- La₂AlN₃ (space group C2/c): r2SCAN meta-GGA cell volume (Z = 8) 735.4 Å³, volume per atom 15.32 Å³
- FeGe₂ (space group P4/mmm): DFT (PBE) volume of the unit cell (3 atoms) 44.23 Å³
- Pb₃MnBi₂O₉ (space group P-3m1): HSEsol volume of the unit cell (15 atoms) 207.9 Å³, volume per atom 13.86 Å³
- BaTiAs₂O₈ (space group C2/m): HSE06 hybrid DFT volume of the conventional unit cell (24 atoms) 360.7 Å³
- B2 RhAl: HSE06 hybrid DFT cell volume 26.16 Å³, number of formula units Z 1, volume per atom 13.08 Å³
- BaPt₃Ni₂ (space group P6/mmm): OFR2 unit-cell volume 102.9 Å³, number of formula units Z 1
- MnSnO₃ (space group C2/c): r2SCAN+U unit cell volume (Z = 8) 529.6 Å³
- ScTiSb (space group P4/nmm): r2SCAN meta-GGA unit cell volume (6 atoms) 125.9 Å³
- BaScNi₂Si₂ (space group P4mm): HSE06 hybrid DFT unit cell volume 120.7 Å³, number of formula units Z 1
- L21 HfNi₂Sn: HSE06 hybrid DFT volume of the conventional unit cell 241.9 Å³, number of formula units Z 4, volume per atom 15.12 Å³
- Zn₃S₂Se (space group P3m1): DFT (PBEsol) volume of the conventional unit cell 242.5 Å³, number of atoms in the cell 12
- YTl3 (space group P63/mmc): r2SCAN meta-GGA volume of the conventional unit cell (8 atoms) 213.5 Å³, volume per atom 26.69 Å³
- Al5P2As2Bi (space group R3m): r2SCAN+D3(BJ)-ATM conventional cell volume (hexagonal axes, Z = 3) 696.8 Å³, volume per atom 23.23 Å³
- InTe (space group Fm-3m): r2SCAN+rVV10 unit cell volume (8 atoms) 237.2 Å³
- TiCoPtZn (space group I-4m2): MACE-MPA-0 (machine-learned potential) volume of the unit cell (Z = 2) 110.8 Å³, volume per atom 13.85 Å³
- Cd₅S₂Se₂Te (space group Cm): DFT (PBEsol) unit cell volume 554.9 Å³, number of atoms in the cell 20
- La₂AlWN₅ (space group P4₂/mbc): r2SCAN meta-GGA cell volume V 958.3 Å³, number of formula units Z 8
- WRu₅Al₄ (space group P4/mmm): DFT (PBEsol) cell volume V (Z = 1) 134.7 Å³, volume per atom 13.47 Å³
- Sr(VO)₂(AsO₄)₂ (space group P2₁2₁2₁): r2SCAN+U unit cell volume 784.8 Å³, number of formula units Z 4
- MgHgZnCdTe₄ (space group Cm): PBEsol+D3 cell volume V 515.4 Å³, number of atoms in the cell 16
- CsTi₂Cu₂As₄ (space group C222): r2SCAN meta-GGA unit cell volume (Z = 2) 519.1 Å³
- SrHfZn₂ (space group P4/mmm): MACE-MPA-0 (machine-learned potential) unit cell volume 91.35 Å³, number of formula units Z 1
- Li₃Be₂I₇ (space group C2/m): r2SCAN meta-GGA unit cell volume (Z = 2) 813.1 Å³
- Cd₂Al₂O₅ (space group R3m): DFT (PBEsol) volume of the conventional unit cell (hexagonal axes) 317.1 Å³, number of atoms in the cell 27